Task: estimate the a learned potential result for amorphous Si82La13Al5 oxynitride with 19% N.
Answer: density (d) 3.026 g/cm³, atomic number density 71.778 atoms/nm³ and mean coordination of the cations 4.358

Q: What does r2SCAN give for MnRuPtAl (F-43m, cubic)?
A: The 3d-projected local density of states at the Fermi level per eV per manganese atom is 0.29, the 4d-projected local density of states at the Fermi level per eV per ruthenium atom is 0.61, the 5d-projected local density of states at the Fermi level per eV per platinum atom is 0.14 and the 3p-projected local density of states at the Fermi level per eV per aluminum atom is 0.12.